Simulation summary

| Compound | Symmetry | Theory | Theoretical electronic band gap from the dielectric-dependent range-separated hybrid DD-RSH-CAM [eV] |
|---|---|---|---|
| magnesite (MgCO3) | R-3c | DD-RSH-CAM | 10.13 |